Calculated properties

* Ni$_{2}$RhZn$_{4}$ in I4/mmm: r2SCAN interband ε$_{2}$ at 3 eV 8.0, interband ε$_{2}$ at 5 eV 7.2
* Hf$_{3}$Te$_{2}$ in I4/mmm: r²SCAN+rVV10 interband ε$_{2}$ at 3 eV 12, interband ε$_{2}$ at 5 eV 12
* PtAl$_{4}$Ge in P4/mmm: r2SCAN interband ε$_{2}$ at 3 eV 31, interband ε$_{2}$ at 5 eV 9.4
* In3Ga9Sn2 in Immm: r2SCAN interband ε$_{2}$ at 0.5 eV 216, interband ε$_{2}$ at 0.75 eV 154, interband ε$_{2}$ at 1 eV 114, interband ε$_{2}$ at 1.25 eV 80, interband ε$_{2}$ at 1.5 eV 56, interband ε$_{2}$ at 2 eV 28
* Mg$_{4}$PdAl in I422: r2SCAN interband ε$_{2}$ at 0.5 eV 130, interband ε$_{2}$ at 0.75 eV 74, interband ε$_{2}$ at 1 eV 45, interband ε$_{2}$ at 1.25 eV 41, interband ε$_{2}$ at 1.5 eV 24, interband ε$_{2}$ at 2 eV 15
* Ca2Pd3Ga5 in Ibam: r2SCAN interband ε$_{2}$ at 0.5 eV 82, interband ε$_{2}$ at 0.75 eV 54, interband ε$_{2}$ at 1 eV 43, interband ε$_{2}$ at 1.25 eV 31, interband ε$_{2}$ at 1.5 eV 25, interband ε$_{2}$ at 2 eV 13
* La$_{8}$Au$_{2}$Ga in C2/m: r2SCAN interband ε$_{2}$ at 0.5 eV 81, interband ε$_{2}$ at 0.75 eV 65, interband ε$_{2}$ at 1 eV 50, interband ε$_{2}$ at 1.25 eV 41, interband ε$_{2}$ at 1.5 eV 34, interband ε$_{2}$ at 2 eV 23
* Y$_{3}$Pd$_{2}$Sn$_{4}$ in C2/m: r2SCAN interband ε$_{2}$ at 0.5 eV 33, interband ε$_{2}$ at 0.75 eV 29, interband ε$_{2}$ at 1 eV 25, interband ε$_{2}$ at 1.25 eV 23, interband ε$_{2}$ at 1.5 eV 20, interband ε$_{2}$ at 2 eV 16
* Sc$_{4}$Pd$_{3}$Ge in R$\bar{3}$m: r2SCAN interband ε$_{2}$ at 0.5 eV 35, interband ε$_{2}$ at 0.75 eV 34, interband ε$_{2}$ at 1 eV 20, interband ε$_{2}$ at 1.25 eV 15, interband ε$_{2}$ at 1.5 eV 11, interband ε$_{2}$ at 2 eV 8.1
* RbAu$_{2}$Tl$_{2}$ in C2/m: r2SCAN interband ε$_{2}$ at 3 eV 9.1, interband ε$_{2}$ at 5 eV 4.0
* Zn$_{2}$In$_{3}$Ga$_{4}$ in P$\bar{1}$: r2SCAN interband ε$_{2}$ at 0.5 eV 118, interband ε$_{2}$ at 0.75 eV 57, interband ε$_{2}$ at 1 eV 42, interband ε$_{2}$ at 1.25 eV 41, interband ε$_{2}$ at 1.5 eV 43, interband ε$_{2}$ at 2 eV 36
* La$_{2}$Cu$_{4}$AuSi$_{3}$ in P$\bar{4}$m2: r2SCAN interband ε$_{2}$ at 0.5 eV 48, interband ε$_{2}$ at 0.75 eV 45, interband ε$_{2}$ at 1 eV 40, interband ε$_{2}$ at 1.25 eV 26, interband ε$_{2}$ at 1.5 eV 21, interband ε$_{2}$ at 2 eV 14
* Mn$_{4}$AlGeC$_{2}$ in P$\bar{6}$m2: r2SCAN interband ε$_{2}$ at 0.5 eV 37, interband ε$_{2}$ at 0.75 eV 30, interband ε$_{2}$ at 1 eV 34, interband ε$_{2}$ at 1.25 eV 21, interband ε$_{2}$ at 1.5 eV 21, interband ε$_{2}$ at 2 eV 28
* CaLa4Y3Se8 in R-3m: r²SCAN+rVV10 interband ε$_{2}$ at 3 eV 1.2, interband ε$_{2}$ at 5 eV 6.5
* PdPt3Se8 in R-3m: r²SCAN+rVV10 interband ε$_{2}$ at 3 eV 17, interband ε$_{2}$ at 5 eV 3.7
* ScTaGa in P4/nmm: r2SCAN interband ε$_{2}$ at 3 eV 12, interband ε$_{2}$ at 5 eV 7.7
* Pd5HgP in P4/mmm: r2SCAN interband ε$_{2}$ at 0.5 eV 31, interband ε$_{2}$ at 0.75 eV 38, interband ε$_{2}$ at 1 eV 33, interband ε$_{2}$ at 1.25 eV 29, interband ε$_{2}$ at 1.5 eV 28, interband ε$_{2}$ at 2 eV 21
* MnCo$_{5}$Al$_{4}$ in P4/mmm: r2SCAN interband ε$_{2}$ at 3 eV 13, interband ε$_{2}$ at 5 eV 9.9
* RhAu3Zn4 in P4/mmm: r2SCAN interband ε$_{2}$ at 3 eV 8.4, interband ε$_{2}$ at 5 eV 5.5
* SmPtAl in Pnma: r2SCAN interband ε$_{2}$ at 3 eV 9.4, interband ε$_{2}$ at 5 eV 8.4
* Pd$_{7}$AgTe$_{2}$ in I4/mmm: r2SCAN interband ε$_{2}$ at 0.5 eV 94, interband ε$_{2}$ at 0.75 eV 48, interband ε$_{2}$ at 1 eV 36, interband ε$_{2}$ at 1.25 eV 26, interband ε$_{2}$ at 1.5 eV 22, interband ε$_{2}$ at 2 eV 20
* HfTi2Nb in P4/mmm: r2SCAN interband ε$_{2}$ at 0.5 eV 59, interband ε$_{2}$ at 0.75 eV 56, interband ε$_{2}$ at 1 eV 51, interband ε$_{2}$ at 1.25 eV 40, interband ε$_{2}$ at 1.5 eV 25, interband ε$_{2}$ at 2 eV 15
* BaPt2P2 in I4/mmm: r2SCAN interband ε$_{2}$ at 3 eV 7.0, interband ε$_{2}$ at 5 eV 6.2
* CoIn2 in P4/mmm: r2SCAN interband ε$_{2}$ at 3 eV 17, interband ε$_{2}$ at 5 eV 8.6